First-principles data

Formula & Space group & Functional & Result & measured \\
\hline
AlInAg2Se2S2 & C2, No. 5 & Boltzmann equation in r2SCAN & coherence fraction κ_C/(κ_P + κ_C) at 300 K from r2SCAN BTE calculations 21.07 %; ratio of largest to smallest principal lattice thermal conductivity at 300 K from the phonon Boltzmann equation at the r²SCAN level 1.43; lowest directional κ_L at 300 K (r2SCAN, phonon BTE) 0.45 W m-1 K-1; r2SCAN BTE mode-averaged phonon linewidth normalized by frequency at 300 K 5.16 %; average lattice thermal conductivity at 300 K (r2SCAN) 0.534 W m-1 K-1 & - \\
YBiO3 & R3c & Boltzmann equation in r2SCAN & coherence fraction κ_C/(κ_P + κ_C) at 300 K from r2SCAN BTE calculations 11.39 %; ratio of largest to smallest principal lattice thermal conductivity at 300 K from the phonon Boltzmann equation at the r²SCAN level 1.03; lattice thermal conductivity along the least conductive direction at 300 K (r2SCAN) 3.30 W m-1 K-1; r2SCAN BTE mode-averaged phonon linewidth normalized by frequency at 300 K 4.08 %; directionally averaged lattice thermal conductivity κ_L at 300 K from the r2SCAN phonon BTE 3.34 W m-1 K-1 & - \\
corundum-type Nb2Mg4O9 & - & Boltzmann equation in r2SCAN & coherence fraction κ_C/(κ_P + κ_C) at 300 K from r2SCAN BTE calculations 8.29 %; ratio of largest to smallest principal lattice thermal conductivity at 300 K from the phonon Boltzmann equation at the r²SCAN level 1.05; lattice thermal conductivity along the least conductive direction at 300 K (r2SCAN) 7.40 W m-1 K-1; r2SCAN BTE mode-averaged phonon linewidth normalized by frequency at 300 K 1.77 %; directionally averaged lattice thermal conductivity κ_L at 300 K from the r2SCAN phonon BTE 7.53 W m-1 K-1 & - \\
AlSiO3 & P-31m & Boltzmann equation in r2SCAN+rVV10 & coherence fraction κ_C/(κ_P + κ_C) at 300 K from r2SCAN BTE calculations 1.01 %; ratio of largest to smallest principal lattice thermal conductivity at 300 K from the phonon Boltzmann equation at the r²SCAN level 1.53; lowest directional κ_L at 300 K (r2SCAN, phonon BTE) 47.33 W m-1 K-1; r2SCAN BTE mode-averaged phonon linewidth normalized by frequency at 300 K 0.52 %; r²SCAN+rVV10 κ_l,avg at T = 300 K 64.0 W m-1 K-1 & - \\
Zn3V2O8 & Cmce & Boltzmann equation in r2SCAN & coherence fraction κ_C/(κ_P + κ_C) at 300 K from r2SCAN BTE calculations 16.72 %; ratio of largest to smallest principal lattice thermal conductivity at 300 K from the phonon Boltzmann equation at the r²SCAN level 1.26; lowest directional κ_L at 300 K (r2SCAN, phonon BTE) 3.05 W m-1 K-1; r2SCAN BTE mode-averaged phonon linewidth normalized by frequency at 300 K 3.87 %; average lattice thermal conductivity at 300 K (r2SCAN) 3.32 W m-1 K-1 & - \\
terbium copper oxide TbCuO2 & R-3m, No. 166 & Boltzmann equation in r2SCAN & coherence fraction κ_C/(κ_P + κ_C) at 300 K from r2SCAN BTE calculations 0.69 %; ratio of largest to smallest principal lattice thermal conductivity at 300 K from the phonon Boltzmann equation at the r²SCAN level 1.04; lattice thermal conductivity along the least conductive direction at 300 K (r2SCAN) 15.7 W m-1 K-1; r2SCAN BTE mode-averaged phonon linewidth normalized by frequency at 300 K 2.05 %; directionally averaged lattice thermal conductivity κ_L at 300 K from the r2SCAN phonon BTE 15.91 W m-1 K-1 & - \\
zinc arsenide ZnAs2 & P21/c, No. 14 & Boltzmann equation in r2SCAN & coherence fraction κ_C/(κ_P + κ_C) at 300 K from r2SCAN BTE calculations 2.00 %; ratio of largest to smallest principal lattice thermal conductivity at 300 K from the phonon Boltzmann equation at the r²SCAN level 1.31; lowest directional κ_L at 300 K (r2SCAN, phonon BTE) 9.36 W m-1 K-1; r2SCAN BTE mode-averaged phonon linewidth normalized by frequency at 300 K 1.00 %; average lattice thermal conductivity at 300 K (r2SCAN) 10.42 W m-1 K-1 & - \\
Bi6TeO12 & P-1, No. 2 & Boltzmann equation in r2SCAN & coherence fraction κ_C/(κ_P + κ_C) at 300 K from r2SCAN BTE calculations 27.92 %; ratio of largest to smallest principal lattice thermal conductivity at 300 K from the phonon Boltzmann equation at the r²SCAN level 1.36; lowest directional κ_L at 300 K (r2SCAN, phonon BTE) 1.08 W m-1 K-1; r2SCAN BTE mode-averaged phonon linewidth normalized by frequency at 300 K 4.00 %; directionally averaged lattice thermal conductivity κ_L at 300 K from the r2SCAN phonon BTE 1.26 W m-1 K-1 & - \\
Zr2N2Po & P63/mmc & Boltzmann equation in r2SCAN & coherence fraction κ_C/(κ_P + κ_C) at 300 K from r2SCAN BTE calculations 0.61 %; mode-averaged phonon linewidth normalized by frequency at 300 K with the r2SCAN meta-GGA 1.2 % & - \\
SrCd2P2 & P-3m1 & Boltzmann equation in r2SCAN & coherence fraction κ_C/(κ_P + κ_C) at 300 K from r2SCAN BTE calculations 1.64 %; ratio of largest to smallest principal lattice thermal conductivity at 300 K from the phonon Boltzmann equation at the r²SCAN level 1.29; lowest directional κ_L at 300 K (r2SCAN, phonon BTE) 3.46 W m-1 K-1; r2SCAN BTE mode-averaged phonon linewidth normalized by frequency at 300 K 1.76 %; directionally averaged lattice thermal conductivity κ_L at 300 K from the r2SCAN phonon BTE 4.13 W m-1 K-1; r²SCAN κ_l,avg at T = 300 K and grain size d = 20 nm 1.57 W m-1 K-1 & - \\
hafnium titanium indium nitride HfTiInN & P-3m1, No. 164 & Boltzmann equation in r2SCAN & coherence fraction κ_C/(κ_P + κ_C) at 300 K from r2SCAN BTE calculations 0.45 %; mode-averaged phonon linewidth normalized by frequency at 300 K with the r2SCAN meta-GGA 0.9 % & - \\
Ga2MgSiAs4 & I-42m, No. 121 & Boltzmann equation in r2SCAN & coherence fraction κ_C/(κ_P + κ_C) at 300 K from r2SCAN BTE calculations 0.42 %; ratio of largest to smallest principal lattice thermal conductivity at 300 K from the phonon Boltzmann equation at the r²SCAN level 1.04; lowest directional κ_L at 300 K (r2SCAN, phonon BTE) 20.71 W m-1 K-1; r2SCAN BTE mode-averaged phonon linewidth normalized by frequency at 300 K 0.51 %; directionally averaged lattice thermal conductivity κ_L at 300 K from the r2SCAN phonon BTE 21.20 W m-1 K-1 & - \\
ordered Mg0.75Hg0.25Te & P-43m, No. 215 & Boltzmann equation in r2SCAN+rVV10 & coherence fraction κ_C/(κ_P + κ_C) at 300 K from r2SCAN BTE calculations 3.82 %; ratio of largest to smallest principal lattice thermal conductivity at 300 K from the phonon Boltzmann equation at the r²SCAN level 1.00; lowest directional κ_L at 300 K (r2SCAN, phonon BTE) 2.26 W m-1 K-1; r2SCAN BTE mode-averaged phonon linewidth normalized by frequency at 300 K 1.89 %; directionally averaged lattice thermal conductivity κ_L at 300 K from the r2SCAN phonon BTE 2.26 W m-1 K-1 & - \\
Cr3BO6 & Pnma, No. 62 & Boltzmann equation in r2SCAN & coherence fraction κ_C/(κ_P + κ_C) at 300 K from r2SCAN BTE calculations 1.68 %; r2SCAN BTE mode-averaged phonon linewidth normalized by frequency at 300 K 0.56 % & - \\
Te2O5 & P21, No. 4 & Boltzmann equation in r2SCAN & coherence fraction κ_C/(κ_P + κ_C) at 300 K from r2SCAN BTE calculations 3.22 %; lattice thermal conductivity anisotropy κ_max/κ_min at 300 K (r2SCAN) 3.08; lattice thermal conductivity along the least conductive direction at 300 K (r2SCAN) 2.94 W m-1 K-1; mode-averaged phonon linewidth normalized by frequency at 300 K with the r2SCAN meta-GGA 1.6 %; directionally averaged lattice thermal conductivity κ_L at 300 K from the r2SCAN phonon BTE 6.33 W m-1 K-1 & - \\
β-NaFeO2-type ZnGeN2 & - & Boltzmann equation in r2SCAN & coherence fraction κ_C/(κ_P + κ_C) at 300 K from r2SCAN BTE calculations 0.30 %; ratio of largest to smallest principal lattice thermal conductivity at 300 K from the phonon Boltzmann equation at the r²SCAN level 1.10; lowest directional κ_L at 300 K (r2SCAN, phonon BTE) 62.34 W m-1 K-1; r2SCAN BTE mode-averaged phonon linewidth normalized by frequency at 300 K 0.72 %; average lattice thermal conductivity at 300 K (r2SCAN) 65.0 W m-1 K-1 & - \\
RhSbAs & P21/c, No. 14 & Boltzmann equation in r2SCAN & coherence fraction κ_C/(κ_P + κ_C) at 300 K from r2SCAN BTE calculations 0.44 %; ratio of largest to smallest principal lattice thermal conductivity at 300 K from the phonon Boltzmann equation at the r²SCAN level 1.18; lowest directional κ_L at 300 K (r2SCAN, phonon BTE) 18.42 W m-1 K-1; r2SCAN BTE mode-averaged phonon linewidth normalized by frequency at 300 K 0.27 %; average lattice thermal conductivity at 300 K (r2SCAN) 20.6 W m-1 K-1 & - \\
barium yttrium indium selenide Ba2YInSe5 & Cmc21, No. 36 & Boltzmann equation in r2SCAN & coherence fraction κ_C/(κ_P + κ_C) at 300 K from r2SCAN BTE calculations 8.91 %; lattice thermal conductivity anisotropy κ_max/κ_min at 300 K (r2SCAN) 3.09; lattice thermal conductivity along the least conductive direction at 300 K (r2SCAN) 0.84 W m-1 K-1; mode-averaged phonon linewidth normalized by frequency at 300 K with the r2SCAN meta-GGA 1.6 %; directionally averaged lattice thermal conductivity κ_L at 300 K from the r2SCAN phonon BTE 1.52 W m-1 K-1 & - \\
TiZrCa2Ge2O10 & P-1, No. 2 & Boltzmann equation in r2SCAN & coherence fraction κ_C/(κ_P + κ_C) at 300 K from r2SCAN BTE calculations 19.19 %; ratio of largest to smallest principal lattice thermal conductivity at 300 K from the phonon Boltzmann equation at the r²SCAN level 1.51; lowest directional κ_L at 300 K (r2SCAN, phonon BTE) 2.48 W m-1 K-1; mode-averaged phonon linewidth normalized by frequency at 300 K with the r2SCAN meta-GGA 3.2 %; directionally averaged lattice thermal conductivity κ_L at 300 K from the r2SCAN phonon BTE 3.20 W m-1 K-1 & - \\
spinel Y2CdSe4 & Fd-3m & Boltzmann equation in r2SCAN+rVV10 & coherence fraction κ_C/(κ_P + κ_C) at 300 K from r2SCAN BTE calculations 5.58 %; ratio of largest to smallest principal lattice thermal conductivity at 300 K from the phonon Boltzmann equation at the r²SCAN level 1.00; lowest directional κ_L at 300 K (r2SCAN, phonon BTE) 3.61 W m-1 K-1; r2SCAN BTE mode-averaged phonon linewidth normalized by frequency at 300 K 1.70 %; directionally averaged lattice thermal conductivity κ_L at 300 K from the r2SCAN phonon BTE 3.61 W m-1 K-1; mean phonon thermal conductivity κ_ph at 300 K and 50 nm grain size calculated using r2SCAN with van der Waals corrections 1.6 W m-1 K-1 & - \\
ZnGeTeO6 & P312, No. 149 & Boltzmann equation in r2SCAN & coherence fraction κ_C/(κ_P + κ_C) at 300 K from r2SCAN BTE calculations 3.19 %; ratio of largest to smallest principal lattice thermal conductivity at 300 K from the phonon Boltzmann equation at the r²SCAN level 1.63; lowest directional κ_L at 300 K (r2SCAN, phonon BTE) 5.48 W m-1 K-1; r2SCAN BTE mode-averaged phonon linewidth normalized by frequency at 300 K 1.55 %; directionally averaged lattice thermal conductivity κ_L at 300 K from the r2SCAN phonon BTE 7.78 W m-1 K-1; r²SCAN κ_l,avg at T = 300 K and grain size d = 20 nm 3.6 W m-1 K-1 & - \\
hexagonal La2O2S & - & Boltzmann equation in r2SCAN+rVV10 & coherence fraction κ_C/(κ_P + κ_C) at 300 K from r2SCAN BTE calculations 0.97 %; ratio of largest to smallest principal lattice thermal conductivity at 300 K from the phonon Boltzmann equation at the r²SCAN level 1.36; lowest directional κ_L at 300 K (r2SCAN, phonon BTE) 9.84 W m-1 K-1; r2SCAN BTE mode-averaged phonon linewidth normalized by frequency at 300 K 1.57 %; r²SCAN+rVV10 κ_l,avg at T = 300 K 12.18 W m-1 K-1 & thermal conductivity = 0.05 W/(cm K) (hexagonal, single crystal) \\
ordered CdTe0.25Se0.75 & P-43m, No. 215 & Boltzmann equation in r2SCAN+rVV10 & coherence fraction κ_C/(κ_P + κ_C) at 300 K from r2SCAN BTE calculations 3.45 %; ratio of largest to smallest principal lattice thermal conductivity at 300 K from the phonon Boltzmann equation at the r²SCAN level 1.00; lowest directional κ_L at 300 K (r2SCAN, phonon BTE) 3.86 W m-1 K-1; r2SCAN BTE mode-averaged phonon linewidth normalized by frequency at 300 K 2.86 %; directionally averaged lattice thermal conductivity κ_L at 300 K from the r2SCAN phonon BTE 3.86 W m-1 K-1 & - \\